Calculated properties

Q: What does r2SCAN give for Zr3NbPd2 (space group P4/mmm)?
A: The volume of the conventional unit cell (6 atoms) is 114.6 Å³.

Task: estimate the CHGNet 0.3.0 (machine-learned potential) result for InPNi2O6 (space group R3).
Answer: unit-cell volume (hexagonal axes, 30 atoms) 300.8 Å³

Task: estimate the r2SCAN result for TaNb2B6 (space group R-3m).
Answer: unit cell volume (hexagonal axes) 248.2 Å³, number of atoms in the cell 27 and volume per atom 9.191 Å³

Task: estimate the LDA result for YCoBN (space group P4/nmm).
Answer: unit cell volume (Z = 2) 85.99 Å³

Q: What does PBE give for Ti3Zn2 (space group I4/mmm)?
A: The unit cell volume is 160.2 Å³ and the number of formula units Z is 2.

Task: estimate the RPBE result for CsZnBr3 (space group P63/mmc).
Answer: unit cell volume 352.0 Å³ and number of atoms in the cell 10

Task: estimate the PET-OMat-S (machine-learned potential) result for YNi2GeP (space group I4mm).
Answer: conventional cell volume 150.8 Å³, number of formula units Z 2 and volume per atom 15.08 Å³

Task: estimate the revTPSS result for BaRu2SiP (space group I4mm).
Answer: unit-cell volume 195.0 Å³ and number of atoms in the cell 10

Q: What does r2SCAN give for CoGe2 (space group Pnnm)?
A: The unit cell volume is 89.82 Å³ and the number of atoms in the cell is 6.

Q: What does r2SCAN+rVV10 give for Pd2CrTe6 (space group C2/m)?
A: The volume of the unit cell is 483.1 Å³ and the number of formula units Z is 2.

Q: What does r2SCAN+rVV10 give for Y2AsTe (space group R-3m)?
A: The cell volume (hexagonal axes, Z = 3) is 319.9 Å³.

Q: What does r2SCAN+rVV10 give for Cd2Mn5Fe2S10 (space group C2)?
A: The volume of the conventional unit cell is 826.9 Å³ and the number of formula units Z is 2.

Task: estimate the SevenNet-0 (machine-learned potential) result for fergusonite LuTaO4 (space group C2/c).
Answer: volume of the conventional unit cell (24 atoms) 288.2 Å³ and volume per atom 12.01 Å³

Q: What does r2SCAN give for Li3PtAl (space group R3m)?
A: The unit-cell volume (hexagonal axes) is 220.1 Å³, the number of atoms in the cell is 15 and the volume per atom is 14.67 Å³.

Q: What does PBEsol give for YAgMg (space group P-62m)?
A: The cell volume V (9 atoms) is 203.3 Å³ and the volume per atom is 22.59 Å³.

Task: estimate the r2SCAN+rVV10 result for goslarite (ZnSO4·7H2O).
Answer: unit cell volume (108 atoms) 924.5 Å³ and volume per atom 8.560 Å³

Q: What does r2SCAN+rVV10 give for Pd15Se2 (space group P-4m2)?
A: The cell volume V (17 atoms) is 273.4 Å³ and the volume per atom is 16.08 Å³.

Q: What does RPBE give for δ-AuSn (space group P63/mmc)?
A: The unit cell volume is 98.11 Å³, the number of atoms in the cell is 4 and the volume per atom is 24.53 Å³.

Task: estimate the rVV10 result for C6H2F4O2 (space group P21/c).
Answer: conventional cell volume 291.2 Å³ and number of atoms in the cell 28

Q: What does PET-OMAD-S+D3(BJ) (machine-learned potential) give for Bi2Sb2S3Te3 (space group Cm)?
A: The cell volume is 533.8 Å³ and the number of formula units Z is 2.

Q: What does PET-OMat-S (machine-learned potential) give for IrCoSi2 (space group Pmc21)?
A: The unit-cell volume is 103.7 Å³ and the number of formula units Z is 2.

Task: estimate the r2SCAN result for ScW2Rh (space group P4mm).
Answer: unit-cell volume 65.64 Å³ and number of atoms in the cell 4

Q: What does r2SCAN give for Th2S3-type Ti2O3 (space group Pnma)?
A: The volume of the unit cell is 180.0 Å³ and the number of atoms in the cell is 20.

Task: estimate the r2SCAN+rVV10 result for Li2PtO3 (space group C2/m).
Answer: unit cell volume 219.6 Å³ and number of formula units Z 4